r2SCAN+rVV10 predicts that Y$_{2}$MnSe$_{4}$ in Fd$\bar{3}$m has an isochoric heat capacity (50 K) of 62.3 J/(mol K), an isochoric heat capacity (100 K) of 123.2 J/(mol K), an isochoric heat capacity (200 K) of 158.9 J/(mol K), an isochoric heat capacity (298 K) of 167.3 J/(mol K), an isochoric heat capacity (600 K) of 172.9 J/(mol K) and an isochoric heat capacity (1000 K) of 173.6 J/(mol K). DFT (r2SCAN) predicts that CaWO$_{4}$ in P2/c has a lowest optical phonon at the zone centre (negative if imaginary) of 83.07 cm⁻¹, a mean linear thermal expansion coefficient at 300 K of 11.25 10⁻⁶/K, a mean Grüneisen parameter at 300 K of 0.941, a heat capacity at constant pressure at 300 K of 112.74 J/(mol K) and an entropy at 298.15 K of 118.92 J/(mol K). Measurements on CaWO4 (I41/a) find a standard entropy of 126.4 J/(mol K) (single crystal, 298 K). Measurements on CaWO4 (scheelite, I41/a) find a linear thermal expansion coefficient of 14.1 10⁻⁶/K (polycrystal, 298 to 1123 K, dilatometry). Measurements on CaWO4 (tetragonal, I41/a) find a Grüneisen parameter of 1.13 (295 K, Hill average of measured adiabatic single-crystal elastic constants) and a heat capacity of 110 J/(mol K). PBEsol+DMFT predicts that a (001) film of LaPd4Sn6 (about 10 Å thick (on the ordered crystal's own axes), with Pb for the outermost Sn) has an electronic heat capacity coefficient γ of 9.87 mJ/(mol K²). PBEsol+DMFT predicts that YCuO$_{3}$ in R$\bar{3}$c (+1.6% biaxial strain in the (0001) plane) has an electronic heat capacity coefficient γ of 4.460 mJ/(mol K²). a learned potential, quasi-harmonic to first order, at constant pressure, on a structure that the potential relaxed and DFT didn't predicts that Co$_{3}$Be$_{2}$B in Cmmm has a heat capacity at constant pressure at 300 K by a learned potential of 118.2 J/(mol K). PBEsol+DMFT predicts that Co4CO in Fdd2 (on the lattice of Co4CN) has an electronic heat capacity coefficient γ of 42.480 mJ/(mol K²). DFT (r2SCAN) predicts that YScZnAl in F$\bar{4}$3m has an energy above hull of 24 meV/atom, a cohesive energy of 3.72 eV/atom, a states at Fermi level of 0.58 per eV per atom, an unenhanced Sommerfeld coefficient of 5.48 mJ/(mol K²) and a density of 4.47 g/cm³. DFT (r2SCAN) gives BaIr$_{6}$Al$_{12}$ in R$\bar{3}$m an energy above hull of 32 meV/atom, a cohesive energy of 5.43 eV/atom, a states at Fermi level of 0.28 per eV per atom, an unenhanced Sommerfeld coefficient of 12.7 mJ/(mol K²), a density of 8.21 g/cm³ and a formation energy with spin-orbit coupling of -0.795 eV/atom. r2SCAN+rVV10 gives AuMo6Te6 in C2 an energy above hull of 20 meV/atom, a cohesive energy of 4.43 eV/atom, a states at Fermi level of 0.35 per eV per atom, an unenhanced Sommerfeld coefficient of 10.8 mJ/(mol K²), a density of 7.82 g/cm³ and a formation energy with spin-orbit coupling of -0.206 eV/atom. DFT (r2SCAN) gives EuPd2In7 in I4/mmm an energy above hull of 7 meV/atom, a cohesive energy of 3.22 eV/atom, a states at Fermi level of 0.35 per eV per atom, an unenhanced Sommerfeld coefficient of 8.3 mJ/(mol K²) and a density of 8.30 g/cm³. DFT (r2SCAN) predicts that BaMg$_{3}$Sn$_{3}$ in P2$_{1}$/m has an energy above hull of 103 meV/atom, a cohesive energy of 2.79 eV/atom, a states at Fermi level of 0.19 per eV per atom, an unenhanced Sommerfeld coefficient of 3.08 mJ/(mol K²), a density of 4.50 g/cm³ and a formation energy with spin-orbit coupling of -0.372 eV/atom. DFT (r2SCAN) predicts that ZnSe has a vibrational entropy (50 K) of 9.2 J/(mol K), a vibrational entropy (100 K) of 26.2 J/(mol K), a vibrational entropy (200 K) of 53.6 J/(mol K), a vibrational entropy (298 K) of 72.0 J/(mol K), a vibrational entropy (600 K) of 105.8 J/(mol K) and a vibrational entropy (1000 K) of 131.2 J/(mol K). Experimentally, ZnSe (F-43m) has a standard entropy of 16.8 cal/(mol K) (298 K).